| compound | symmetry | functional | result |
|---|---|---|---|
| ordered Cd₀.₂₅Zn₀.₇₅S₀.₂₅Te₀.₇₅ | R3m | GGA-PBEsol | unit cell volume (hexagonal axes, 24 atoms) 648.7 Å³; volume per atom 27.03 Å³ |
| Sr₄Bi₂O | I4/mmm | r2SCAN+rVV10 | unit cell volume 483.3 Å³; number of formula units Z 2 |
| ordered Sr₀.₅Ca₀.₅ZrO₃ | Pmn2₁ | rigid-ion Morse (force field) | unit cell volume (20 atoms) 269.4 Å³; volume per atom 13.47 Å³ |
| Cu₂MnGeSe₄ | Pmn2₁ | r2SCAN meta-GGA | unit cell volume 357.0 Å³; number of atoms in the cell 16 |